DFT results

MgAl2Se4 in R-3m was studied in r2SCAN+rVV10, where its specific heat c at room temperature equals 0.404 J/g·K. rhombohedral BaTiO3 was studied in DFT-r2SCAN, where its specific heat c at room temperature equals 0.435 J/g·K. Sr3NiPtO6 in R-3c, rhombohedral was studied in r2SCAN+U, where its specific heat c at room temperature equals 0.380 J/g·K. BaZnAsF in P4/nmm, tetragonal was studied in DFT-r2SCAN, where its specific heat c at room temperature equals 0.327 J/g·K. Within DFT-r2SCAN, Hf2ON2 in I4/mmm, tetragonal is found to have a specific heat c at room temperature of 0.234 J/g·K. rock-salt SnTe in Fm-3m, cubic was studied in r2SCAN+rVV10, where its specific heat c at room temperature equals 0.212 J/g·K. Within DFT-r2SCAN, cubic Mg3P2 is found to have a specific heat c at room temperature of 0.825 J/g·K. Mg2HfO4 in C2/m, monoclinic was studied in DFT-r2SCAN, where its specific heat c at room temperature equals 0.452 J/g·K.